Computed values

PtRh2LaB (space group No. 123)
functional: DFT (r2SCAN)
PDOS(EF) of lanthanum 5d orbitals per eV per atom of La: 0.031
PDOS(EF) of lanthanum 4f orbitals per eV per atom of La: 0.010
PDOS(EF) of rhodium 4d orbitals per eV per atom of Rh: 0.15
PDOS(EF) of platinum 5d orbitals per eV per atom of Pt: 0.062
PDOS(EF) of boron 2p orbitals per eV per atom of B: 0.12

Ti3VC2Sb2 (space group P3m1)
functional: DFT (r2SCAN)
interband ε2 at 3 eV: 12
interband ε2 at 5 eV: 14